DFT (PBEsol) run on ZnTa2O6 (P42/mnm), +3% uniaxial strain along [001] finished: calculated energy gap = 2.68 eV; vs expt.: unstrained ZnTa2O6 (Pbcn): band gap = 4.36 eV
r2SCAN meta-GGA run on Mn3GaN (Pm-3m) finished: relative change in magnetic moment per unit volumetric strain, (dM/M)/(dV/V) = 0.78, bulk modulus of elasticity = 105 GPa